hexagonal RhCeAs [No. 187] by r²SCAN → total spin moment per formula unit 0.00 μB
tetragonal Fe2SmC2 [No. 139] by WC (remark: another spin order may be lower) → total spin moment per formula unit 5.33 μB
monoclinic Co2B [No. 12] by LDA (remark: another spin order may be lower) → total spin moment per formula unit 1.62 μB
cementite (Fe3C) [No. 62] by OFR2 → total spin moment per formula unit 5.9 μB
rhombohedral SnHfN2 [No. 166] by r²SCAN → total spin moment per formula unit 0.00 μB
rhombohedral NiBa2SbO6 [No. 166] by r²SCAN+U → total spin moment per formula unit 0.00 μB
orthorhombic TiPtO4 [No. 65] by HSE06 → total spin moment per formula unit 0.00 μB
rhombohedral Fe2MnNi6Si3O16 [No. 160] by r²SCAN (remark: the magnetic order is undecided) → total spin moment per formula unit 16.98 μB
Dy4P3 [R-3m] by r²SCAN (remark: 4f moments left out) → total spin moment per formula unit 0.00 μB
orthorhombic CuRbCsP [No. 38] by PBE → total spin moment per formula unit 0.00 μB
orthorhombic Ga3Hf2 [No. 43] by r²SCAN → total spin moment per formula unit 0.00 μB
tetragonal Sr3Ba2O5 [No. 139] by r²SCAN+rVV10 → total spin moment per formula unit 0.00 μB